DFT results

The (0 0 1) surface plane of In21La4Pd10 (C2/m) (In termination above In and Pd and, on the other side, 2 In termination above La) was studied in r²SCAN, where its surface energy γ̄ (mean of top and bottom surfaces) equals 1.05 J m-2 and its isotropic part of the mean tensile surface stress equals 1.7 N/m.

The (0001) surface plane of O12Ru3Sr (R3c) (3 O termination above 3 O and 3 Ru and, on the other side, Sr termination above 3 O) was studied in r²SCAN, where its surface energy γ̄ (mean of top and bottom surfaces) equals 0.16 J m-2 and its isotropic part of the mean tensile surface stress equals -0.1 N/m.